Calculated properties

crystal, space group, theory, net magnetic moment [μB per formula unit]
trigonal Al4 Fe7 Ga1, #164, r2SCAN meta-GGA, 16.69
CuCrTiSe4, Imma, r2SCAN meta-GGA, 0.00